First-principles data

Compound	Symmetry	Theory	Result
CsLu7Se11	Cmce	vdW-DF2	unit cell volume 4703 Å³; number of atoms in the cell 152
titanium orthosilicate	P3121	r2SCAN+U	unit cell volume (18 atoms) 277.2 Å³